Calculated properties

When BaSrCuGe$_3$ (Fmmm) is calculated with r²SCAN, the Ba 5d contribution to N(E$_F$) in states per eV per Ba atom is 0.30, the Sr 4d contribution to N(E$_F$) in states per eV per Sr atom is 0.14, the Cu 3d contribution to N(E$_F$) in states per eV per Cu atom is 0.028, the Ge 4s contribution to N(E$_F$) in states per eV per Ge atom is 0.005 and the Ge 4p contribution to N(E$_F$) in states per eV per Ge atom is 0.16.
We ran r2SCAN with HSE06 band edges on ZnO(000$\bar{1}$) with an YPd$_3$ overlayer (remark: this method failed its lab check) and found that its electron barrier height is 0.01 eV and its hole barrier height is 2.49 eV.
We ran r²SCAN on Bi$_2$ZrF$_{11}$ (Ibam) (remark: has imaginary modes) and found that its frequency of the most unstable phonon mode is -195 cm⁻¹.
We ran r2SCAN+rVV10 with HSE06 band edges on the Ba$_2$NF(0001) (R$\bar{3}$m)/PbF$_2$(111) (Fm$\bar{3}$m) heterojunction and found that its VBO (Ba$_2$NF relative to PbF$_2$) is 4.00 eV and its CBO (Ba$_2$NF relative to PbF$_2$) is 0.415 eV.
We ran r²SCAN on the (103) surface of CaCo2As2 (I4/mmm) (ending in Co over As) and found that its surface energy σ is 0.80 J m-2.
We ran r²SCAN on Sc$_3$AgZn$_2$ (P4/mmm) and found that its electric field gradient (EFG) V$_{zz}$ at silver nuclei is -1.55 ×10²¹ V/m², its Ag quadrupolar asymmetry parameter η$_Q$ is 0.00, its electric field gradient (EFG) V$_{zz}$ at zinc nuclei is 0.11 ×10²¹ V/m², its Zn quadrupolar asymmetry parameter η$_Q$ is 0.00, its size of the Zn NMR quadrupolar coupling C$_Q$ is 0.320 MHz and its highest Zn NQR frequency is 0.096 MHz.
We ran r²SCAN on Li$_2$Mn$_3$Al$_3$B$_{16}$ (P6/mmm) and found that its rigidity modulus is 134 GPa and its Young's modulus (Y) is 319 GPa.
We ran r²SCAN on La$_{27}$Pt$_{17}$Ge (101) (P1) and found that its surface energy σ is 0.82 J m-2.
When Zr$_2$IrIn (P4/mmm) is calculated with r²SCAN, the ħω_p is 3.50 eV, the rms Fermi velocity ⟨v_F²⟩^(1/2) is 4.05 ×10⁵ m/s, the ρλ is 18.0 ×10⁻¹⁶ Ω m², the ω$_p$,min is 2.31 eV, the plasma frequency along the direction where it is highest is 3.97 eV and the resistivity–mean free path product along the best axis is 14.2 ×10⁻¹⁶ Ω m².
We ran r2SCAN+rVV10 on a film of TiIr$_3$(110) (Pm$\bar{3}$m) on Ge$_2$Sb$_2$Te$_5$(0001) (P$\bar{3}$m1) (remark: this method failed a lab check: work of separation) and found that its interfacial work of separation is 2.05 J m-2.
We ran r2SCAN+SOC on electrons in tetragonal TlSe (I4/mcm) (remark: The undoped crystal's own electrons and holes change the coefficient by 10 μV/K or more up to 10¹⁸ per cm³ at 300 K, up to 10¹⁹ at 600 K and up to 10²⁰ at 900 K, and the second set's often at heavier doping and lower temperature too. Those values hang on the gap, and on giving electrons and holes the same relaxation time. r2SCAN usually makes a gap too narrow. HSE06 gives these bands a gap of 0.44 eV) and found that its (S²σ/τ)_max at T = 300 K subject to abs(S) ≥ 100 μV/K is 8.0 ×10¹⁰ W/(m K² s) and its (S²σ/τ)_max at T = 600 K subject to abs(S) ≥ 100 μV/K is 26 ×10¹⁰ W/(m K² s).
We ran r2SCAN+rVV10 on I-42d ZnSnAs2(110) on Fd-3m Ge(110) and found that its interfacial work of separation is 2.02 J m-2, its minimum atom–atom separation across the interface is 2.40 Å and its interface dipole barrier is -0.13 eV.